First-principles data

r²SCAN gives FeCo6Ge3 (space group P2_1/m) a density of 8.89 g/cm³, an energy above competing phases of 123 meV/atom, a cohesive energy of 4.47 eV/atom and a states at Fermi level of 0.39 per eV per atom.

r²SCAN+rVV10 shifted to the HSE06 gap gives C8H8OS2 (space group P-1) a refractive index at 589 nm (at 4° from a) of 1.63, a refractive index at 589 nm (at 52° from b) of 2.03 and a refractive index at 589 nm (at 37° from c) of 2.89.

r²SCAN gives Heusler ScPd2Al a volume of 15.9 Å³ per atom.

r²SCAN predicts that Ni2HfSi (space group P6_3/mmc) has an interband ε2 (3 eV) of 12 and an interband ε2 (5 eV) of 11.

r²SCAN and r²SCAN+rVV10 gives CdInSbTe (space group R3m) a highest polar longitudinal frequency of 191 cm-1.

r²SCAN predicts that Y2Sc6O (space group I4/mmm) has a mean Bader charge (Y) of 0.31 e, a mean Bader charge (Sc) of 0.17 e and a mean Bader charge (O) of -1.61 e.

HSE06+BSE gives La2NOCl (space group P3m1) (remark: doubtful) a binding energy of the lowest direct exciton of 0.536 eV and a refractive index at 589 nm with excitons of 2.334.

r²SCAN+rVV10 gives LaPdSb (space group P6_3/mmc) a bulk modulus of 89 GPa.

r²SCAN gives CaCuGe2O6 (space group P2_1/c) a rms displacement at 298 K (Ca, a) of 0.089 Å, a rms displacement at 298 K (Ca, b) of 0.086 Å, a rms displacement at 298 K (Ca, c) of 0.085 Å, a rms displacement at 298 K (Cu, a) of 0.075 Å, a rms displacement at 298 K (Cu, b) of 0.079 Å and a rms displacement at 298 K (Cu, c) of 0.078 Å.

r²SCAN gives Au5Ir3Te6 (space group Cmcm) a volume of 23.6 Å³ per atom.

r²SCAN+rVV10 gives TaSbSe4 (space group C2/m) a mean Bader basin volume (Ta) of 13.8 Å³, a mean Bader basin volume (Sb) of 20.1 Å³ and a mean Bader basin volume (Se) of 29.9 Å³.

r²SCAN predicts that a dilute Hf solute in D019 WCo3 (space group P63/mmc) (remark: it replaces W) has a heat of solution at saturation of 0.39 eV and a change of volume of 4.6 Å³ per solute atom.

Experimentally, OsSi2 (Cmce) has a formation enthalpy of -24.6 kcal/mol (298 K). r²SCAN+rVV10 gives OsSi2 (space group Cmce) (remark: doubtful: it includes the strain energy of another functional's geometry) a formation energy of -0.48 eV per atom.

r²SCAN predicts that MgInP (space group P3m1) has a density of states within about 0.2 eV of the Fermi level of 0.128 states/eV per atom.

r²SCAN gives La2CoGa10 (space group I4/mmm) a width of hyperbolic range of 0.00 eV and a mean interband ε2 from 800 to 2500 nm of 41.

r²SCAN+rVV10 gives Te75Ge18P7 glass (remark: a learned potential made the glass; this method failed its lab check; its conductivities tend to be low) a Allen-Feldman thermal conductivity (600 K) of 0.128 W/(m K).

r²SCAN+rVV10 gives K2TiBr4Cl2 (space group C2/m) a formation energy of -1.83 eV per atom.

HSE gives NaCuIn2Se4 (space group I-4) a calculated band gap of 1.35 eV.

r²SCAN gives EuV2O6 (space group C2/m) a shear modulus of 30.0 GPa, a Young's modulus of 69.4 GPa, a Poisson ratio of 0.15, a density of 4.39 g/cm³, a hydrostatic bulk modulus of 21.4 GPa and a universal anisotropy index of 6.4.

GGA-PBEsol predicts that V3PtN (space group C2/m) has a volume of 11.7 Å³ per atom.

r²SCAN with HSE06 band edges predicts that In vacancy in Ag2InGaO4 (space group P-3m1) (in equilibrium with the phases into which the crystal would decompose) (remark: further charges may be stable) has a formation energy with Fermi level at valence band top (charge +1) of 4.95 eV, a formation energy with Fermi level at valence band top (charge -1) of 5.89 eV, a formation energy with Fermi level at valence band top (charge -2) of 6.36 eV and a formation energy with Fermi level at valence band top (charge -3) of 7.47 eV.

r²SCAN gives Sc3MgPt2 (space group Pmc21) a bulk modulus of 92 GPa.

r²SCAN predicts that BaMg2GeSi (space group I4mm) has a bulk modulus of 51 GPa.

r²SCAN+rVV10 predicts that I-42d CuAlSe2(101) on I-42d MgGeP2(101), fit 2 has a shortest distance across of 2.33 Å.